Computed values

According to GGA-PBEsol, Hf4CoNi3Si4 (Pmm2) has a cell volume of 191.7 Å³, a number of formula units Z of 1 and a volume per atom of 15.97 Å³.

At the SCAN level, cubic ScIn3N4 (P-43m) shows a cell volume of 122.1 Å³, a number of atoms in the cell of 8 and a volume per atom of 15.26 Å³.

At the SG4 level, monoclinic Zr2FeSi2 (C2/m) shows a unit-cell volume of 314.2 Å³, a number of formula units Z of 4 and a volume per atom of 15.71 Å³.

According to HISS, trigonal CaScNi2Ga2 (P-3m1) has a volume of the conventional unit cell of 108.0 Å³ and a number of formula units Z of 1.

According to r2SCAN+U, CuAu2O4 (I41/a) has a cell volume V (Z = 4) of 424.8 Å³.

At the GGA-PBEsol level, tetragonal Sr2ScO3Cl (P4/nmm) shows a unit-cell volume of 229.6 Å³ and a number of atoms in the cell of 14.

According to r2SCAN+rVV10, monoclinic CdSbS2Br (C2/m) has a unit cell volume of 490.4 Å³, a number of atoms in the cell of 20 and a volume per atom of 24.52 Å³.

At the GGA-PBE level, tetragonal InTaO4 (P-4m2) shows a unit cell volume of 69.60 Å³ and a number of atoms in the cell of 6.

According to r²SCAN, monoclinic Si4CSn3 (Pm) has a unit cell volume (8 atoms) of 175.7 Å³.

According to r2SCAN+rVV10, trigonal GeSi2H (P-3m1) has a conventional cell volume of 148.2 Å³ and a number of formula units Z of 2.

According to r²SCAN, orthorhombic ZrV3C (Pnma) has a unit-cell volume (20 atoms) of 260.2 Å³ and a volume per atom of 13.01 Å³.

According to r²SCAN, hexagonal CrZn2 (P63/mmc) has a unit cell volume of 170.6 Å³, a number of formula units Z of 4 and a volume per atom of 14.22 Å³.